DFT results

ordered Ba<sub>0.5</sub>Ca<sub>0.5</sub>AuIn [P-3m1, trigonal] by r2SCAN => density of states at the Fermi level with spin-orbit coupling 0.78 per eV per atom
SbAsO<sub>4</sub> [P2<sub>1</sub>/m, monoclinic] by r2SCAN+rVV10 => calculated VBM–CBM gap 3.9 eV
4H-SiC channel with an a-Ta<sub>0.6</sub>Si<sub>0.4</sub>O<sub>1.4</sub>N<sub>0.6</sub> dielectric by dielectric-dependent PBE0 (remark: a learned potential made the glass) => calculated E<sub>g</sub> of the dielectric 4.491 eV
BiGdO<sub>4</sub> [P2<sub>1</sub>/c, monoclinic] by r2SCAN => magnetic moment per atom 0.0 μB/atom